1. ordered MgIn2Se0.5S3.5 [Cm, monoclinic]: hybrid DFT (HSE06) calculated Eg^dir 1.76 eV